Task: estimate the r2SCAN result for the Mg_Si-Mg_Si complex in alpha-quartz SiO2 (remark: Mg_Si–Mg_Si can rearrange into a lower defect; the host may rearrange around Mg_Si(0)).
Answer: binding energy E_b for (Mg_Si-Mg_Si) (q = 0) formed from Mg_Si (q = 0) + Mg_Si (q = 0) (positive if bound) 3.36 eV and binding energy E_b for (Mg_Si-Mg_Si) (q = -1) formed from Mg_Si (q = -1) + Mg_Si (q = 0) (positive if bound) 2.50 eV

Task: estimate the r2SCAN result for MgZnO2 (I-42d).
Answer: conduction-band density-of-states effective mass 0.31 m0, conduction-band effective DOS at 300 K 4.3e+18 cm⁻³, spacing of the two lowest CBs 3.60 eV, hole effective mass 2.8 m0, m_dh* 3.6 m0 and N_V (300 K) 1.7e+20 cm⁻³

Task: estimate the derived from HSE06, and from the study of self-trapping (r2SCAN, with the carrier's self-interaction removed), with any spin-orbit correction result for MgSn2F9 (P-1).
Answer: computed bandgap with any SOC correction, minus the depth of the hole polaron level 1.73 eV

Q: What does PET-OMat-S (machine-learned potential) give for CdMgZn2Te4 (I-4) (remark: without LO-TO splitting)?
A: The top zone-centre optical mode is 237 cm-1.